Computed values

MnPt2Ni5 (Pmmm), neutral Ni vacancy (site 1 of 4), 32-atom cell; GGA-PBEsol; mean radial displacement of the defect's first coordination shell (positive outward): -0.020 angstrom; greatest distance moved by any host atom: 0.056 angstrom
Na2PdP2O7 (C2/c), Pd on Na's site, in the growth that favours it most; r2SCAN with HSE06 band edges; E_form (E_F at midgap): 1.00 eV
rhombohedral Ba2LaSbO6 (R-3, rhombohedral); r2SCAN meta-GGA; band center of the strongest IR absorption: 577 cm⁻¹; highest infrared intensity among the vibrational modes: 2145 km/mol; total infrared absorption intensity: 8544 km/mol; highest LO frequency of the IR-active modes: 680 cm⁻¹
tetragonal MgPt5As (P4/mmm, tetragonal); PBEsol with spin–orbit coupling; ρ_a(300 K): 21 uOhm cm; c-axis resistivity at 300 K: 23 uOhm cm
Rh5IrPd2 (I4/mmm), 193Ir Mössbauer spectrum; r2SCAN meta-GGA; isomeric shift of iridium referred to Ir metal: 0.81 mm/s
monoclinic IGZO (P2/m, monoclinic), Li(Zn), ordered arrangement of the alloy atoms; HSE06 hybrid DFT; μ_spin(q = +1): 2 μ_B; μ_spin(q = 0): 1 μ_B; μ_spin(q = -1): 0 μ_B
tetragonal LaAg2Sn2 (I4/mmm, tetragonal); PET-OMat-S (machine-learned potential) (remark: without LO-TO splitting); ω_max(Γ): 183 cm⁻¹
orthorhombic MgZn3STe3 (Pmm2, orthorhombic); r2SCAN meta-GGA; formation enthalpy: -0.79 eV atom⁻¹
hcp gold; r2SCAN meta-GGA; elastic stiffness C11: 199 GPa; elastic stiffness C12: 150 GPa; elastic stiffness C13: 123 GPa; elastic stiffness C33: 191 GPa; elastic stiffness C44: 17.0 GPa
monoclinic Ba2AlH7 (C2/c, monoclinic), p-type carriers; HSE06 with spin–orbit coupling; maximum PF/τ at 300 K: 13 ×10¹⁰ W/(m K² s); maximum PF/τ at 600 K: 23 ×10¹⁰ W/(m K² s); maximum PF/τ at 900 K: 25 ×10¹⁰ W/(m K² s)
tetragonal Hf4ZnGe (P4/mcc, tetragonal); r2SCAN meta-GGA; colour parameter L*: 74; a* (CIELAB colour): 1; yellowness (b*): 1; CIELAB chroma C*: 1
Mg2Pt4Zn3 (C2/m); r2SCAN meta-GGA; N(E_F) including spin-orbit coupling: 0.29 per eV per atom; E_coh (SOC): 3.80 eV atom⁻¹
Pr2(HPO3)3·H2O (P21/c), interstitial Pr; HSE06 hybrid DFT (remark: 4f levels left out); (3+/2+) level relative to the valence band maximum: 4.10 eV; (3+/2+) level's depth below the conduction band minimum: 3.32 eV; (2+/1+) level relative to the valence band maximum: 4.92 eV; (2+/1+) level's depth below the conduction band minimum: 2.51 eV; (1+/0) level relative to the valence band maximum: 5.15 eV; (1+/0) level's depth below the conduction band minimum: 2.27 eV
SrGa2Te2Se2 (Cccm); HSEsol; formation enthalpy: -1.03 eV atom⁻¹
tetragonal Hf2Ni2GaSb (I-42d, tetragonal); HSE06 with spin–orbit coupling; number density of carriers of each sign without doping at 300 K: 1.1e+15 cm^-3; number density of carriers of each sign without doping at 600 K: 6.2e+17 cm^-3; number density of carriers of each sign without doping at 900 K: 7.4e+18 cm^-3
tetragonal HfTiCoIn (P4mm, tetragonal); r2SCAN meta-GGA; magnetisation μ_0M: 0.35 T; electron spin polarisation at ε_F: 44 %
rhombohedral cesium lead iodide (R-3c, rhombohedral); GGA-PBEsol; calculated lowest direct bandgap: 1.551 eV
triclinic NiIrSe6 (P-1, triclinic); r2SCAN meta-GGA; m_e* (DOS): 2.1 mₑ; N_C (300 K): 7.9e+19 cm^-3; CB1–CB2 separation within the CBM spin channel: 0.61 eV; valence-band hole effective mass: 1.6 mₑ; hole density-of-states effective mass: 2.8 mₑ; hole effective density of states (Nv) at 300 K: 1.2e+20 cm^-3
cubic lithium hydride (Fm-3m, cubic); r2SCAN meta-GGA; B_0: 36 GPa; vs experiment: bulk modulus = 34.24 GPa (B1 (NaCl type))
Sr2AuIn5 (Cmcm); r2SCAN meta-GGA; absorption cross section per unit volume of a small sphere in water from 400 to 700 nm: 14 μm²/μm³; absorption cross section per unit volume of a small sphere in water from 700 to 1350 nm: 4.2 μm²/μm³
orthorhombic TiI2Cl (Cmcm, orthorhombic); r2SCAN+U+rVV10; energy separation to the next valence band of the same spin: 0.00 eV
monoclinic double perovskite Sr2HoNbO6; r2SCAN meta-GGA; Sr a-axis RMS displacement at 298 K: 0.086 angstrom; root mean square displacement (RMSD) of Sr along the crystallographic b axis at 298 K: 0.089 angstrom; Sr c-axis RMS displacement at 298 K: 0.088 angstrom; Ho a-axis RMS displacement at 298 K: 0.062 angstrom; root mean square displacement (RMSD) of Ho along the crystallographic b axis at 298 K: 0.062 angstrom; Ho c-axis RMS displacement at 298 K: 0.063 angstrom
tetragonal Y2Pd12BiSb (I4/mmm, tetragonal); MS-PBEl; calculated energy gap: 0.00 eV
monoclinic La2In3NpTe6 (C2/m, monoclinic); r2SCAN+rVV10; shortest Np–Te bond length: 3.17 angstrom; shortest La–Te bond length: 3.22 angstrom; shortest In–Te bond length: 3.39 angstrom